Calculated properties

| Crystal | Space group | Method | Result |
|---|---|---|---|
| intermetallic WPt2 | I4/mmm | SCAN | unit cell volume (Z = 2) 89.79 Å³ |
| calcium cobalt oxide (CaCo2O4) | Pmmn | r²SCAN | cell volume V 149.0 Å³; number of atoms in the cell 14; volume per atom 10.64 Å³ |
| aluminum gallium phosphide (AlGaP2) | P-4m2 | r²SCAN | conventional cell volume 82.30 Å³; number of formula units Z 1; volume per atom 20.57 Å³ |
| SnGe2C2 | Imm2 | LDA | volume of the conventional unit cell 304.9 Å³; number of atoms in the cell 20 |